r²SCAN+rVV10 gives hexagonal BN(0001)/rhombohedral KErTe<sub>2</sub>(10-14) an ideal work of separation (W<sub>sep</sub>) of 0.301 J m-2, a smallest cross-interface atomic separation of 3.34 Å and a potential step due to the interface dipole of -0.311 eV.

r2SCAN meta-GGA gives InGa3Al (C2/m) an interband part of Im ε(ω) at a photon energy of 3 eV of 9.8 and an interband part of Im ε(ω) at a photon energy of 5 eV of 1.9.